Calculated properties

formula; symmetry; method; result
MgPtAu; Cm; r2SCAN meta-GGA; "rigidity modulus 57.5 GPa; Young's modulus 153 GPa; Poisson's ratio (μ) 0.33; mass density 14.2 g/cm³; K 148 GPa; elastic anisotropy index Aᵁ 0.54"
K₂N₂SO₅; Pnma; r2SCAN meta-GGA; energy spacing of the two uppermost valence bands 0.00 eV
V(OH)F; P2₁2₁2₁; r2SCAN+U; "mean-field critical temperature 173 K; Curie-Weiss temperature θCW -136 K"
V-terminated V₂AlC(0001) (211 MAX type) with a V(110) overlayer; -; r2SCAN+rVV10; "W_sep 5.72 J/m²; Wad (capped at 2γ_metal) 5.72 J/m²; wetting angle 17.2 °; film–substrate separation 2.18 Å"
SrPdIn₃; Pnma; r2SCAN meta-GGA; "mean net atomic charge of Sr from Bader analysis 1.33 e; mean net atomic charge of Pd from Bader analysis -0.99 e; mean net atomic charge of In from Bader analysis -0.11 e"
Ba2YbOsO6; Fm-3m; r2SCAN meta-GGA; "absolute value of the spin moment μS at the Yb site (SOC included) 0.78 μ_B; absolute value of the spin moment μS at the Os site (SOC included) 1.24 μ_B"
ZrMnNiAl₅; I4mm; r2SCAN meta-GGA; "4d-projected local density of states at the Fermi level per eV per zirconium atom 0.68; 3d-projected local density of states at the Fermi level per eV per manganese atom 1.66; 3d-projected local density of states at the Fermi level per eV per nickel atom 0.75; 3p-projected local density of states at the Fermi level per eV per aluminum atom 0.20"
MgPd6Te2; P-62m; r2SCAN meta-GGA; DOS at the Fermi level 0.40 per eV per atom